Calculated properties

Mo3Ga2Ge4 (space group Fdd2) | r2SCAN+rVV10 | volume of the conventional unit cell (Z = 8): 1077 Å³
Cu2CoSiTe4 (space group No. 121) | DFT-r2SCAN | volume of the conventional unit cell (Z = 2): 414.4 Å³
wolframite-type ScNbO4 (space group No. 13) | DFT-PBEsol | volume of the conventional unit cell (Z = 2): 138.4 Å³
Mn2Pd3Ni (space group C2/m) | DFT-r2SCAN | volume of the conventional unit cell: 170.9 Å³ | number of formula units Z: 2
BNbO4 (space group F-43m) | DFT-HSE06 | volume of the conventional unit cell (24 atoms): 433.2 Å³
FeNi6Ge (space group Fm-3m) | DFT-r2SCAN | volume of the conventional unit cell: 351.0 Å³ | number of atoms in the cell: 32
wurtzite MgSe (space group No. 186) | PET-OMAD-S (machine-learned potential) | volume of the conventional unit cell (4 atoms): 104.6 Å³ | volume per atom: 26.15 Å³
NbTa2SiC4 (space group P3m1) | DFT-r2SCAN | volume of the conventional unit cell (8 atoms): 105.1 Å³